Computed values

Compound & Symmetry & Theory & Remark & Result \\
\hline
Hf$_2$TiO$_6$ & P2$_1$/c & DFT-r2SCAN & - & cell volume V 400.0 Å³; number of atoms in the cell 36 \\
ScInS$_3$ & P2$_1$/m & DFT-PBEsol & doubtful: it relaxed to a cell whose proportions differ from the given one's by over 8% & unit-cell volume (10 atoms) 221.9 Å³ \\
ZrTi2PtO & I4/mcm & DFT-r2SCAN & - & unit cell volume 293.3 Å³; number of atoms in the cell 20 \\
hexagonal La$_2$O$_3$ & P$\bar{3}$m1 & DFT-HSE06 & - & unit cell volume (Z = 1) 81.65 Å³; volume per atom 16.33 Å³ \\